{"compound": "ZrV4Mo3", "space_group": "P4/mmm", "method": "r²SCAN", "volume of the conventional unit cell (Z = 1) [Å³]": 120.8, "volume per atom [Å³]": 15.11}
{"compound": "BaPrZnSbO6", "space_group": "R3", "method": "r²SCAN", "unit cell volume (hexagonal axes, 30 atoms) [Å³]": 397.5}
{"compound": "MgGeP2", "space_group": "I-42d", "method": "HSEsol", "unit-cell volume [Å³]": 345.9, "number of atoms in the cell": 16}
{"compound": "Sr2YScPt4Zn2", "space_group": "C222", "method": "PBEsol", "conventional cell volume (Z = 2) [Å³]": 429.3}
{"compound": "rock-salt HfN", "space_group": "Fm-3m", "method": "PET-OMAD-S (machine-learned potential)", "unit cell volume (Z = 4) [Å³]": 90.94}
{"compound": "AcScAu2Ge2", "space_group": "P-3m1", "method": "r²SCAN", "unit cell volume [Å³]": 132.3, "number of formula units Z": 1}
{"compound": "CsSnH", "space_group": "Ama2", "method": "PET-MAD-S 1.6 (machine-learned potential)", "cell volume (Z = 4) [Å³]": 413.2, "volume per atom [Å³]": 34.43}
{"compound": "K3Cu3Sb2", "space_group": "R-3m", "method": "r2SCAN+rVV10", "conventional cell volume (hexagonal axes) [Å³]": 656.4, "number of atoms in the cell": 24, "volume per atom [Å³]": 27.35}
{"compound": "WOI3", "space_group": "P42/mnm", "method": "r2SCAN+rVV10", "volume of the unit cell [Å³]": 603.0, "number of atoms in the cell": 20}
{"compound": "VRu3", "space_group": "Pm-3m", "method": "r²SCAN", "cell volume (Z = 1) [Å³]": 54.02, "volume per atom [Å³]": 13.51}
{"compound": "Cs4P3Br3", "space_group": "Cm", "method": "PBE", "volume of the conventional unit cell [Å³]": 1059, "number of atoms in the cell": 20}
{"compound": "CuTa2O6", "space_group": "Imm2", "method": "r²SCAN", "cell volume [Å³]": 217.1, "number of atoms in the cell": 18}